With MEAM (force field), we obtain for monoclinic FeMn₅ (No. 8) (under biaxial strain of -1.6% in the (100) plane) an atomic volume of 12 A^3/atom.